Calculated properties

When the point defect Al_Sn^0 in La5Al2Sn (I4/mcm) (supercell size: 32 atoms, reference: pure elements) is calculated with r2SCAN meta-GGA, the E_f is 1.52 eV.
When Sc2Mg3Zn3 (R3m) is calculated with r2SCAN meta-GGA, the interband imaginary permittivity ε″ at 0.5 eV is 29, the interband imaginary permittivity ε″ at 0.75 eV is 21, the interband imaginary permittivity ε″ at 1 eV is 35, the interband imaginary permittivity ε″ at 1.25 eV is 33, the interband imaginary permittivity ε″ at 1.5 eV is 19 and the interband imaginary permittivity ε″ at 2 eV is 17.
When Sc4Co3Zn (P4/mmm) is calculated with r2SCAN meta-GGA, the on-site magnetic moment m_Sc is -0.28 μB and the on-site magnetic moment m_Zn is -0.07 μB.
We ran HSE06 hybrid DFT on Li4CoMnO6 (C2) and found that its calculated minimum direct energy gap is 2.99 eV.
We ran r2SCAN meta-GGA on AcFeCoB2 (I-4m2) and found that its atomic volume is 14.3 A^3/atom.
When wurtzite GaP is calculated with r2SCAN meta-GGA, the maximum Pockels coefficient r_max is 1.89 pm/V, the maximum n³r is 54.9 pm/V and the maximum electro-optic figure of merit n³r/ε (ε along the field) is 4.74 pm/V.
When hole-type charge carriers in γ-Si3N4 (Fd-3m) is calculated with HSE06+SOC, the Seebeck coefficient at 300 K and a carrier concentration of 1e+18 cm⁻³ is 723 μV K⁻¹, the Seebeck coefficient at 300 K and a carrier concentration of 1e+19 cm⁻³ is 525 μV K⁻¹, the Seebeck coefficient at 300 K and a carrier concentration of 1e+20 cm⁻³ is 327 μV K⁻¹ and the Seebeck coefficient at 300 K and a carrier concentration of 1e+21 cm⁻³ is 138 μV K⁻¹.
When ZnGa2GeN4 (I-4) (temperature: 300) is calculated with Boltzmann equation in the hybrid HSE06, the directionally averaged HSE06 κL at 300 K is 88.6 W/m·K, the min. principal κL (300 K, BTE, HSE06) is 86.87 W/m·K, the max-to-min anisotropy ratio of the phonon thermal conductivity at 300 K from HSE06 BTE calculations is 1.03, the average phonon broadening relative to mode frequency at 300 K from the BTE with the HSE06 hybrid functional is 0.32 % and the coherence (tunnelling) conductivity normalised to total κL at 300 K (HSE06 + BTE) is 0.13 %.